Simulation summary

TASK run on Sn4O3S (R3) finished: theoretical min. direct gap minus Eg (TASK mGGA) = 0.36 eV